Computed values

formula; space group; system; method; surface energy per unit area [J/m^2]
tetragonal Mn₃Co₄Ga(101) surface; I4/mmm; terminated by a half-occupied layer of Ga, with Co beneath; r2SCAN meta-GGA; 2.46